| formula | symmetry | functional | result |
|---|---|---|---|
| Pd2Ti4N | Fd-3m | DFT (r2SCAN) | magnetic moment at the Pd site 0.05 μB; magnetic moment at the N site -0.04 μB |
| VCr2ZnO6 | P1 | r²SCAN+U | magnetic moment at the V site 0.85 μB |
| InBa12Si5 | Immm | DFT (r2SCAN) | magnetic moment at the In site 0.28 μB |
| Ca2Sr3Sb3 | P6_3/mcm | r²SCAN+rVV10 | magnetic moment at the Sr site 0.06 μB |
| TlIn2TiI6 | P1 | r²SCAN+U+rVV10 | magnetic moment at the Ti site 0.97 μB |
| CaMnO4B | Pnma | r²SCAN+U | magnetic moment at the Mn site 3.30 μB |
| TiTa5Fe6 | Immm | DFT (r2SCAN) | magnetic moment at the Ti site -0.62 μB |
| CoZrGe | P4/nmm | DFT (r2SCAN) | magnetic moment at the Zr site -0.03 μB; magnetic moment at the Co site 0.97 μB |
| Co2Ni4Pt3 | C2/m | DFT (r2SCAN) | magnetic moment at the Co site 2.14 μB |
| Y12Co6Si | Im-3 | DFT (r2SCAN) | magnetic moment at the Y site -0.13 μB; magnetic moment at the Co site 0.95 μB |
| SrPuGe | P4/nmm | DFT (r2SCAN) | magnetic moment at the Sr site 0.04 μB; magnetic moment at the Pu site 5.34 μB; magnetic moment at the Ge site -0.20 μB |
| IrSc2CoO8 | Cmmm | r²SCAN+U | magnetic moment at the Co site 2.78 μB; magnetic moment at the Ir site -0.66 μB |
| NpAgCsSe3 | Cmcm | r²SCAN+rVV10 | magnetic moment at the Ag site -0.03 μB; magnetic moment at the Np site 3.10 μB |
| Li2EuGeO4 | I-42m | DFT (r2SCAN) | magnetic moment at the Eu site 6.74 μB |
| CsCd2MnI8 | P-1 | r²SCAN+U+rVV10 | magnetic moment at the Mn site 4.31 μB |
| ReMgYb2O6 | P2_1/c | DFT (r2SCAN) | magnetic moment at the Yb site -0.62 μB; magnetic moment at the Re site 1.08 μB |
| ZrCo2Ni | P4/mmm | DFT (r2SCAN) | magnetic moment at the Zr site -0.27 μB; magnetic moment at the Co site 1.29 μB; magnetic moment at the Ni site -0.05 μB |
| Zn6Co6Sc | Immm | DFT (r2SCAN) | magnetic moment at the Sc site -0.16 μB |
| NiMgY4 | F-43m | DFT (r2SCAN) | magnetic moment at the Mg site 0.04 μB |
| Cu3MnP4O16 | Pm | r²SCAN+U | magnetic moment at the Mn site 3.29 μB |
| Nb2CuLaO7Cl | Pbam | r²SCAN+U | magnetic moment at the Cu site 0.66 μB; magnetic moment at the Cl site 0.16 μB |
| CaSc2PaS6 | R3 | DFT (r2SCAN) | magnetic moment at the Pa site 0.91 μB |
| CuPt6Co | Fm-3m | DFT (r2SCAN) | magnetic moment at the Co site 2.30 μB; magnetic moment at the Pt site 0.14 μB; magnetic moment at the Cu site -0.05 μB |
| Ni6Ce3Si2 | Im-3m | DFT (r2SCAN) | magnetic moment at the Ce site 0.48 μB; magnetic moment at the Ni site 0.17 μB |